Simulation summary

Task: estimate the r2SCAN meta-GGA result for the Ca-Au compound CaAu in Cmcm.
Answer: mean phonon frequency ⟨ω⟩ for Ca atoms 154 cm⁻¹ and mean phonon frequency ⟨ω⟩ for Au atoms 66 cm⁻¹

Q: What does r2SCAN meta-GGA give for Nd2O2Te in I4/mmm?
A: The mean phonon frequency ⟨ω⟩ for Nd atoms is 136 cm⁻¹, the mean phonon frequency ⟨ω⟩ for O atoms is 407 cm⁻¹ and the mean phonon frequency ⟨ω⟩ for Te atoms is 83 cm⁻¹.

Task: estimate the r2SCAN meta-GGA result for Ba2PrSbO6 in R-3.
Answer: mean phonon frequency ⟨ω⟩ for Ba atoms 92 cm⁻¹, mean phonon frequency ⟨ω⟩ for Pr atoms 158 cm⁻¹, mean phonon frequency ⟨ω⟩ for Sb atoms 245 cm⁻¹ and mean phonon frequency ⟨ω⟩ for O atoms 373 cm⁻¹

Task: estimate the r2SCAN meta-GGA result for the molybdenum cobalt boride MoCoB in Pnma.
Answer: mean phonon frequency ⟨ω⟩ for Mo atoms 215 cm⁻¹, mean phonon frequency ⟨ω⟩ for Co atoms 262 cm⁻¹ and mean phonon frequency ⟨ω⟩ for B atoms 527 cm⁻¹